Within r²SCAN, AgAlCaY (space group No. 216) is found to have a unscreened plasma energy of free electrons of 4.52 eV, a lowest plasmon of 11.63 eV, a plasmonic quality −ε1/ε2 at 633 nm of 0.12, a sunlight absorbed by an opaque piece of 45 %, a daylight through a 10 nm film of 37 % and a mean interband ε2 from 800 to 2500 nm of 19.
amorphous (Al$_{0.67}$La$_{0.33}$)$_2$O$_3$ was studied in r2SCAN+rVV10 (remark: a learned potential made the glass), where its electronic dielectric constant equals 3.33 and its static dielectric constant equals 14.5.
Within r2SCAN+U, Eu2VMoO6 (space group P-1) is found to have a plasma frequency of 0.37 eV, a rms Fermi velocity of 0.23 ×10⁵ m/s, a resistivity times mean free path of 94.5 ×10⁻¹⁶ Ω m², a lowest plasma frequency of 0.15 eV, a highest plasma frequency of 0.57 eV and a resistivity times mean free path along best axis of 44.7 ×10⁻¹⁶ Ω m².
Within r2SCAN+rVV10, Ta$_2$Te$_6$Ti (space group No. 12) is found to have a volume of 28 Å³ per atom.
Within r²SCAN, Sc$_5$Sn$_3$ on InAlAs$_2$(001) is found to have an interface energy of -0.47 J/m².
Within r²SCAN, N$_3$TmY$_2$ (space group No. 164) is found to have a mean electron effective mass of 0.22 electron masses.
Within r2SCAN+rVV10, Ba$_2$IZn$_2$ (space group No. 166) is found to have an energy above hull of 0.0 meV/atom, a cohesive energy of 2.69 eV/atom, a density of 5.14 g/cm³ and a formation energy with spin-orbit coupling of -0.828 eV/atom.
Within r2SCAN+rVV10, C$_5$H$_4$N$_2$O$_4$Zn (space group No. 14) is found to have an electron mass within layers of 11 m_e, an electron density of states mass of 13 m_e, an effective density of conduction states at 300 K of 1.2e+21 per cm³, a distance to the next conduction band of 0.00 eV, a hole mass of 5.5 m_e and a hole mass within layers of 3.9 m_e.
Within r²SCAN, Cs2SnW3O12 (space group C2) is found to have an energy above hull of 0.0 meV/atom, a cohesive energy of 5.80 eV/atom, a density of 6.64 g/cm³ and a formation energy with spin-orbit coupling of -2.313 eV/atom.
Holes in the valence band of Ru$_2$SiZr (space group No. 225) was studied in r2SCAN + SOC (remark: The undoped crystal's own electrons and holes change the coefficient by 10 μV/K or more up to 10¹⁹ per cm³ at 600 K and up to 10¹⁹ at 900 K, and the second set's often at heavier doping and lower temperature too. Those values hang on the gap, and on giving electrons and holes the same relaxation time. HSE06 gives these bands a gap of 0.89 eV), where its Seebeck coefficient at 300 K (doping 1e+18 per cm³) equals 338 μV/K, its Seebeck coefficient at 300 K (doping 1e+19 per cm³) equals 162 μV/K and its Seebeck coefficient at 300 K (doping 1e+20 per cm³) equals 60 μV/K.
Within r²SCAN, Hf3Ir2In3 (space group P-62m) is found to have a unscreened plasma energy of free electrons of 3.23 eV, a least unscreened plasma energy over polarisations of 2.14 eV, a lowest plasmon of 14.11 eV, a sunlight absorbed by an opaque piece of 41 %, a daylight through a 10 nm film of 17 % and a width of hyperbolic range of 0.08 eV.
ordered CdS$_{0.2}$Te$_{0.8}$ (space group No. 82) (+3.38% shear deformation between [001] and [110]) was studied in AM05, where its energy relative to the unstrained cell equals 2.308 meV/atom and its shear stress equals 0.684 GPa.
Within r²SCAN, CuZn$_2$ (space group No. 12) is found to have a nearest neighbours (Zn–Zn) of 2.56 Å and a nearest neighbours (Cu–Zn) of 2.57 Å.
Within r²SCAN, MnO$_{14}$Rb$_3$Rh$_2$Sn$_4$ (space group No. 2) is found to have a density of 5.06 g/cm³ and an energy above competing phases of 18 meV/atom.
Within GGA-PBEsol, B$_2$CoMn (space group No. 31) is found to have a formation energy of -0.5 eV per atom.
CdF$_6$NaY (space group No. 143) was studied in r²SCAN, where its energy above hull equals 0.0 meV/atom, its cohesive energy equals 4.79 eV/atom and its density equals 5.21 g/cm³.
Within GGA-PBEsol, Ba$_4$ClHN$_2$ (space group No. 166) (in the Sr$_4$N$_2$HCl lattice) is found to have a lowest optical phonon at the zone centre (negative if imaginary) of 15.72 cm⁻¹.
Within r²SCAN, Ca2MnPd3Sb4 (space group P-4m2) is found to have a theoretical band gap with spin-orbit coupling of 0.00 eV.
IrNiO$_6$Sb (space group No. 102) was studied in r2SCAN+U, where its rms displacement at 298 K (Ni, c) equals 0.053 Å, its rms displacement at 298 K (Ni, perpendicular to c) equals 0.061 Å, its rms displacement at 298 K (Ir, c) equals 0.043 Å, its rms displacement at 298 K (Ir, perpendicular to c) equals 0.047 Å, its rms displacement at 298 K (Sb, c) equals 0.047 Å and its rms displacement at 298 K (Sb, perpendicular to c) equals 0.052 Å.
Within r²SCAN, AuSnSr (space group No. 187) is found to have a field gradient Vzz (Sr) of -0.08 ×10²¹ V/m², a field gradient's asymmetry (Sr) of 0.00, a quadrupole coupling size (Sr) of 0.592 MHz, a highest NQR line (Sr) of 0.099 MHz, a field gradient Vzz (Sn) of 14.9 ×10²¹ V/m² and a field gradient's asymmetry (Sn) of 0.00.
Within r2SCAN+rVV10 with HSE06 band edges, Mo vacancy in MoTe2 (space group P-6m2) (site 2h at 1/3 2/3 0.32) (remark: further charges may be stable) is found to have an emission width at 300 K (hole capture at charge -1) of 0.17 eV.
FeRu$_3$Sc$_2$ (space group No. 166) was studied in r²SCAN, where its nearest neighbours (Fe–Ru) equals 2.52 Å and its nearest neighbours (Sc–Ru) equals 2.93 Å.
Within r²SCAN, the (22-1) surface of petedunnite (CaZnSi2O6) (space group C2/c) is found to have a surface energy of 1.1 J/m².
a crystalline Hf$_3$Ti/a-Al$_2$O$_3$ gate stack, with 2 O/nm² at the interface was studied in r²SCAN (remark: a learned potential made the glass), where its work function of the parted electrode equals 3.962 eV and its unrelaxed work of separation equals 3.478 J/m².
Within r2SCAN+rVV10, ClIPt(10$\bar{1}$1) (space group No. 166) is found to have a surface ionization energy of 5.8 eV.
Sr2TaNbF14 (space group Pm) (-0.75% biaxial strain in the (001) plane) was studied in GGA-PBEsol, where its static dielectric constant equals 10.
Within HSE06 + SOC, TlInS2-III (space group P63/mmc) is found to have a undoped Seebeck coefficient (600 K) of -72 μV/K and a undoped Seebeck coefficient (900 K) of -67 μV/K.
Within r2SCAN+rVV10 and r2SCAN, HgRb$_2$SnTe$_4$ (space group No. 121) is found to have a strongest infrared line of 112 cm-1, a strongest infrared line's intensity of 282 km/mol, a total infrared intensity of 803 km/mol and a highest polar longitudinal frequency of 196 cm-1.
Within r²SCAN, Ag$_2$Zr (space group No. 63) is found to have a resistivity times mean free path along worst axis of 44.2 ×10⁻¹⁶ Ω m².
AuCa$_4$Pt$_3$ (space group No. 25) was studied in r²SCAN, where its absorption of a small sphere in water (400 to 700 nm) equals 16 μm²/μm³ and its absorption of a small sphere in water (700 to 1350 nm) equals 6.1 μm²/μm³.
AgCs$_5$Sb$_2$ (space group No. 166) was studied in r2SCAN+rVV10, where its volume equals 45 Å³ per atom.
Within GFN1-xTB (tight binding), As$_6$Ga$_5$In (space group No. 156) is found to have a lowest optical phonon at the zone centre (negative if imaginary) of 23.46 cm⁻¹.